DFT results

At the r²SCAN level, SrMg6Zn2 [P4/mmm] shows an optical reflectivity R at 450 nm of 83 %, an optical reflectivity R at 550 nm of 79 %, an optical reflectivity R at 633 nm of 77 % and an optical reflectivity R at 650 nm of 76 %. At the r²SCAN level, Al1 Pd2 Sb1 Zr2 [I-42d] shows an elastic stiffness constant C11 of 196 GPa, an elastic stiffness constant C12 of 96.2 GPa, an elastic stiffness constant C13 of 94.5 GPa, an elastic stiffness constant C33 of 192 GPa, an elastic stiffness constant C44 of 68.0 GPa and an elastic stiffness constant C66 of 67.4 GPa. According to r²SCAN, SrCoGe2 [Cmcm] has a plasma energy of 3.33 eV, a v_F,rms of 4.17 ×10⁵ m/s, a ρλ of 20.0 ×10⁻¹⁶ Ω m², a minimum plasma frequency of 1.76 eV, a highest plasma frequency ω_p in any direction of 4.50 eV and a ρλ product along the best axis of 11.5 ×10⁻¹⁶ Ω m². According to r2SCAN with HSE06 band edges, Mg on Li's site in Li4WO5 [P-1] (site 1a at 0 0 0) (remark: further charges may be stable) has a transition level ε(0/+1) measured from the VBM of 3.96 eV and a transition level ε(0/+1) measured down from the CBM of 1.10 eV.